First-principles data

formula, symmetry, functional, E(α = 1 μm⁻¹) [eV]
chalcopyrite CuAlS2, I-42d, "r2SCAN with independent particles and HSE06's gap, where absorption reaches 1 per μm", 3.33